We ran DFT-r2SCAN on V2GaN (space group P6_3/mmc, No. 194) and found that its unscreened intraband plasma energy is 2.80 eV, its position of the lowest plasmon resonance is 16.51 eV, its solar absorptance of an opaque sample is 46 %, its visible light transmission (VLT) through a 10 nm film is 22 % and its mean ε2 over 800–2500 nm (interband only, no Drude term) is 32.

We ran r2SCAN+rVV10 on GaSnBi2 (space group P4/mmm, No. 123) and found that its unscreened intraband plasma energy is 8.13 eV, its smallest eigenvalue of the unscreened plasma frequency tensor is 7.57 eV, its position of the lowest plasmon resonance is 13.39 eV, its plasmonic figure of merit −ε′/ε″ at 633 nm is 0.80, its solar absorptance of an opaque sample is 20 % and its visible light transmission (VLT) through a 10 nm film is 10 %.

When W4Fe3 (space group P6/mmm, No. 191) is calculated with DFT-r2SCAN, the unscreened intraband plasma energy is 3.29 eV, the plasmonic figure of merit −ε′/ε″ at 633 nm is 0.20, the solar absorptance of an opaque sample is 34 %, the visible light transmission (VLT) through a 10 nm film is 15 %, the hyperbolic window width is 0.00 eV and the mean ε2 over 800–2500 nm (interband only, no Drude term) is 69.

We ran DFT-r2SCAN on Zr4AlPN2 (space group P-6m2, No. 187) and found that its unscreened intraband plasma energy is 2.90 eV, its smallest eigenvalue of the unscreened plasma frequency tensor is 2.68 eV, its position of the lowest plasmon resonance is 16.03 eV, its solar absorptance of an opaque sample is 44 %, its visible light transmission (VLT) through a 10 nm film is 21 % and its hyperbolic window width is 0.00 eV.

When SrCu2GaAl (space group Imm2, No. 44) is calculated with DFT-r2SCAN, the unscreened intraband plasma energy is 5.23 eV, the smallest eigenvalue of the unscreened plasma frequency tensor is 4.93 eV, the position of the lowest plasmon resonance is 12.65 eV, the plasmonic figure of merit −ε′/ε″ at 633 nm is 0.37, the solar absorptance of an opaque sample is 35 % and the visible light transmission (VLT) through a 10 nm film is 25 %.

We ran r2SCAN+rVV10 on Ba2Ag3AuBi4 (space group P-4m2) and found that its unscreened intraband plasma energy is 3.98 eV, its smallest eigenvalue of the unscreened plasma frequency tensor is 1.76 eV, its position of the lowest plasmon resonance is 10.65 eV, its solar absorptance of an opaque sample is 48 %, its visible light transmission (VLT) through a 10 nm film is 26 % and its hyperbolic window width is 0.00 eV.

When NdScGe (space group I4/mmm) is calculated with DFT-r2SCAN, the unscreened intraband plasma energy is 2.18 eV, the smallest eigenvalue of the unscreened plasma frequency tensor is 1.48 eV, the position of the lowest plasmon resonance is 14.07 eV, the solar absorptance of an opaque sample is 54 %, the visible light transmission (VLT) through a 10 nm film is 29 % and the hyperbolic window width is 0.00 eV.

When V4Mo3Cr2 (space group C2/m, No. 12) is calculated with DFT-r2SCAN, the unscreened intraband plasma energy is 5.84 eV, the smallest eigenvalue of the unscreened plasma frequency tensor is 5.56 eV, the position of the lowest plasmon resonance is 11.07 eV, the solar absorptance of an opaque sample is 34 %, the visible light transmission (VLT) through a 10 nm film is 13 % and the hyperbolic window width is 0.00 eV.

We ran r2SCAN+rVV10 on La4SbTe2S (space group P2/m, No. 10) and found that its unscreened intraband plasma energy is 2.88 eV, its smallest eigenvalue of the unscreened plasma frequency tensor is 2.47 eV, its position of the lowest plasmon resonance is 13.70 eV, its solar absorptance of an opaque sample is 60 %, its visible light transmission (VLT) through a 10 nm film is 62 % and its hyperbolic window width is 0.00 eV.

When Ti4NiRh3 (space group P4/mmm) is calculated with DFT-r2SCAN, the unscreened intraband plasma energy is 4.81 eV, the position of the lowest plasmon resonance is 11.87 eV, the solar absorptance of an opaque sample is 42 %, the visible light transmission (VLT) through a 10 nm film is 31 %, the hyperbolic window width is 0.00 eV and the mean ε2 over 800–2500 nm (interband only, no Drude term) is 33.

When Y3Ru2Ga3 (space group Cmcm) is calculated with DFT-r2SCAN, the unscreened intraband plasma energy is 2.26 eV, the smallest eigenvalue of the unscreened plasma frequency tensor is 2.05 eV, the position of the lowest plasmon resonance is 14.59 eV, the plasmonic figure of merit −ε′/ε″ at 633 nm is 0.09, the solar absorptance of an opaque sample is 45 % and the visible light transmission (VLT) through a 10 nm film is 26 %.

When EuPdCd (space group Pnma) is calculated with DFT-r2SCAN, the unscreened intraband plasma energy is 3.61 eV, the smallest eigenvalue of the unscreened plasma frequency tensor is 3.28 eV, the position of the lowest plasmon resonance is 11.19 eV, the plasmonic figure of merit −ε′/ε″ at 633 nm is 0.37, the solar absorptance of an opaque sample is 39 % and the visible light transmission (VLT) through a 10 nm film is 33 %.